compound; theory; remark; valence offset (film less substrate) [eV]; conduction offset (film less substrate) [eV]
cubic CdTe(100)/tetragonal Ag2BaGeS4(001) interface, lattice match 2; r2SCAN+rVV10 with HSE06 band edges; -; 0.101; -0.234
tetragonal Ga2AsP(100) [zincblende (110)]/tetragonal ScVO4(101) interface; r2SCAN+rVV10 with HSE06 band edges; -; 2.94; 0.57
rhombohedral CuAlO2(01-12)/rhombohedral Al4C3(0001) interface; r2SCAN+rVV10 with HSE06 band edges; -; -1.55; -0.19
trigonal Er2O2Se(0001)/hexagonal MoSe2(0001) interface; r2SCAN+rVV10 with HSE06 band edges; 4f levels left out; 0.63; 2.20